First-principles data

r2SCAN+rVV10 run on Bi2 C1 Y4 [#139] finished: wavelength of the dip in reflectivity = 660 nm, reflectance at the dip = 25 %
r2SCAN meta-GGA run on CaYCu2 [P4/mmm] finished: wavelength of the dip in reflectivity = 440 nm, reflectance at the dip = 32 %
r2SCAN meta-GGA run on Ag1 Ba4 Mg3 [#123] finished: wavelength of the dip in reflectivity = 720 nm, reflectance at the dip = 38 %
r2SCAN meta-GGA run on Fe1 Ti2 V1 [#123] finished: wavelength of the dip in reflectivity = 390 nm, reflectance at the dip = 50 %
r2SCAN meta-GGA run on Au1 N1 Sc3 [#221] finished: wavelength of the dip in reflectivity = 410 nm, reflectance at the dip = 25 %
r2SCAN meta-GGA run on MgAu14Zn [P4/mmm] finished: wavelength of the dip in reflectivity = 490 nm, reflectance at the dip = 41 %
r2SCAN meta-GGA run on Ag3 As4 Mg1 Sr2 [#115] finished: wavelength of the dip in reflectivity = 720 nm, reflectance at the dip = 24 %
r2SCAN meta-GGA run on Ga1 In1 Pt1 [#189] finished: wavelength of the dip in reflectivity = 440 nm, reflectance at the dip = 52 %
r2SCAN+rVV10 run on TlInBi [P-6m2] finished: wavelength of the dip in reflectivity = 610 nm, reflectance at the dip = 63 %
r2SCAN meta-GGA run on Bi1 F1 La2 N1 [#119] finished: wavelength of the dip in reflectivity = 600 nm, reflectance at the dip = 15 %
r2SCAN meta-GGA run on Al2 Ru2 Sc1 [#127] finished: wavelength of the dip in reflectivity = 490 nm, reflectance at the dip = 46 %
r2SCAN meta-GGA run on BaSr3Mg4 [P4/mmm] finished: wavelength of the dip in reflectivity = 670 nm, reflectance at the dip = 51 %
r2SCAN meta-GGA run on Al5 Pd2 Sr1 [#71] finished: wavelength of the dip in reflectivity = 570 nm, reflectance at the dip = 52 %
r2SCAN meta-GGA run on ZrNiRuZn [Pmmm] finished: wavelength of the dip in reflectivity = 400 nm, reflectance at the dip = 50 %
r2SCAN meta-GGA run on Ag4 Mg2 Zn3 [#12] finished: wavelength of the dip in reflectivity = 550 nm, reflectance at the dip = 57 %
r2SCAN meta-GGA run on Ag1 Ga1 Hf1 [#187] finished: wavelength of the dip in reflectivity = 740 nm, reflectance at the dip = 51 %